Crystal & Space group & Method & Result \\
\hline
TaTi2B & Cmcm, no. 63 & DFT-r2SCAN & DOS at EF with SOC 0.85 per eV per atom; cohesive energy with SOC 6.12 eV/atom \\
Pt7Rh & Fm-3m, no. 225 & DFT-r2SCAN & real part of the dielectric constant at a wavelength of 633 nm -24; imaginary part of the dielectric function at 633 nm 24 \\